First-principles data

DFT-PBE run on monoclinic MnMo3N4 (P2/m, No. 10) finished: unit-cell volume (8 atoms) = 77.20 Å³
DFT-r2SCAN run on LiMg2ReO6 (R3) finished: unit-cell volume (hexagonal axes) = 309.3 Å³, number of formula units Z = 3, volume per atom = 10.31 Å³
SG4 run on tetragonal Hg3CdCa4Ge4 (I-42m, No. 121) finished: unit-cell volume = 558.1 Å³, number of formula units Z = 2
vdW-DF3-opt2 run on lead-zinc melilite (ZnPb2Si2O7) finished: unit-cell volume = 343.2 Å³, number of atoms in the cell = 24
DFT-PBEsol run on orthorhombic NbNS (Immm, No. 71) finished: unit-cell volume (12 atoms) = 169.1 Å³, volume per atom = 14.09 Å³
HISS run on monoclinic H4NiO2Br2 (C2/m, No. 12) finished: unit-cell volume = 272.6 Å³, number of atoms in the cell = 18, volume per atom = 15.15 Å³
PET-OMAD-S (machine-learned potential) run on Ca3MgO (Pm-3m) finished: unit-cell volume = 117.9 Å³, number of atoms in the cell = 5, volume per atom = 23.58 Å³
r2SCAN+U run on triclinic V5O8 (P-1, No. 2) finished: unit-cell volume = 133.0 Å³, number of atoms in the cell = 13